Q: What does r2SCAN+U shifted to the HSE06 gap give for rhombohedral CaFe2Ti2(PO4)6 (R3, #146)?
A: The calculated excess of the optical onset over the energy gap is 0.00 eV, the photon energy hν at the 10 per micron onset of direct absorption is 1.09 eV, the α_dir(589 nm) is 13 per μm and the η_max of an ideal 0.5 μm thick solar cell (direct transitions only) is 32.1 %.

Task: estimate the r2SCAN+rVV10 shifted to the HSE06 gap result for InPaSe3 (Cmcm).
Answer: calculated excess of the optical onset over the energy gap 0.37 eV, photon energy hν at the 10 per micron onset of direct absorption 2.07 eV, α_dir(589 nm) 14 per μm and η_max of an ideal 0.5 μm thick solar cell (direct transitions only) 19.7 %

Q: What does r2SCAN+rVV10 shifted to the HSE06 gap give for monoclinic Pa2IBr8 (C2/m, #12)?
A: The calculated excess of the optical onset over the energy gap is 0.00 eV, the photon energy hν at the 10 per micron onset of direct absorption is 0.84 eV, the α_dir(589 nm) is 0.18 per μm and the η_max of an ideal 0.5 μm thick solar cell (direct transitions only) is 11.4 %.

Task: estimate the r2SCAN shifted to the HSE06 gap + spin-orbit coupling result for monoclinic Bi3ScSe6 (P21/m, #11).
Answer: calculated excess of the optical onset over the energy gap 0.28 eV, photon energy hν at the 10 per micron onset of direct absorption 1.52 eV, α_dir(589 nm) 31 per μm and η_max of an ideal 0.5 μm thick solar cell (direct transitions only) 15.4 %